DFT results

Task: estimate the PET-MAD-S 1.6 (machine-learned potential) result for MoCu4 in I4/mmm.
Answer: volume of the conventional unit cell 123.5 Å³ and number of formula units Z 2